Computed values

GGA-PBEsol predicts that chalcopyrite AgInS2 [I-42d] has a lowest optical phonon at the zone centre (negative if imaginary) of 31.80 cm⁻¹, a mean linear thermal expansion coefficient at 300 K of 2.981 10⁻⁶/K, a mean Grüneisen parameter at 300 K of 0.351, a heat capacity at constant pressure at 300 K of 92.56 J/(mol K) and an entropy at 298.15 K of 150.52 J/(mol K).
PET-OMAD-S (machine-learned potential) gives CsK3F4 [Pm-3m] a mean linear thermal expansion coefficient at 300 K of 34.18 10⁻⁶/K, a mean Grüneisen parameter at 300 K of 1.574, a heat capacity at constant pressure at 300 K of 201.28 J/(mol K) and an entropy at 298.15 K of 322.16 J/(mol K).
r2SCAN+rVV10, harmonic predicts that ordered YSb0.5As0.5 [R-3m, #166] has a ratio of the lowest phonon gap's upper edge to its lower (1 if there is no gap) by r2SCAN of 1, a zero-point energy by r2SCAN of 25.9 meV per atom and a vibrational entropy at 298 K by r2SCAN of 73.2 J/(mol K).
PBEsol, quasi-harmonic to first order, at constant pressure gives AgHf4N3 [R-3m, #166] a heat capacity at constant pressure at 300 K by PBEsol of 169.6 J/(mol K).
PET-OMAD-S (machine-learned potential) gives ordered Cd0.5Zn0.5Te [P3m1, #156] an entropy at 298.15 K of 89.12 J/(mol K).
r2SCAN, harmonic, at constant volume gives Dy2Pt4Ga3 [Cmce, #64] a harmonic heat capacity at 298 K by r2SCAN of 216.9 J/(mol K).
PET-OMAD-S (machine-learned potential) predicts that B2 Mo0.5W0.5 (MoW) [Pm-3m, #221] has a mean linear thermal expansion coefficient at 300 K of 5.397 10⁻⁶/K, a mean Grüneisen parameter at 300 K of 1.799, a heat capacity at constant pressure at 300 K of 47.32 J/(mol K) and an entropy at 298.15 K of 62.54 J/(mol K).
LDA gives rock-salt SrO [Fm-3m] a mean linear thermal expansion coefficient at 300 K of 11.27 10⁻⁶/K, a mean Grüneisen parameter at 300 K of 1.558, a heat capacity at constant pressure at 300 K of 45.30 J/(mol K) and an entropy at 298.15 K of 53.22 J/(mol K). When it is measured, the linear thermal expansion coefficient is 13.3 10⁻⁶/K (273 to 1473 K), the Grüneisen parameter is 1.74, the heat capacity is 44.8 J/(mol K) (298.15 K) and the standard entropy is 55.5 J/(mol K) (cubic, 298 K).
GGA-PBEsol gives TaAl3 [P4/mmm] an entropy at 298.15 K of 113.92 J/(mol K).
a learned potential, quasi-harmonic to first order, at constant pressure, on a structure that the potential relaxed and DFT didn't gives La7Lu [Fm-3m, #225] a heat capacity at constant pressure at 300 K by a learned potential of 198.4 J/(mol K).
GGA-PBEsol gives SrAs2O6 [P-31m] a lowest optical phonon at the zone centre (negative if imaginary) of 127.4 cm⁻¹, a mean linear thermal expansion coefficient at 300 K of 6.075 10⁻⁶/K, a mean Grüneisen parameter at 300 K of 0.867, a heat capacity at constant pressure at 300 K of 161.01 J/(mol K) and an entropy at 298.15 K of 155.25 J/(mol K).
PBEsol, quasi-harmonic to first order, at constant pressure gives Hf3BN [R-3m, #166] a heat capacity at constant pressure at 300 K by PBEsol of 105.0 J/(mol K).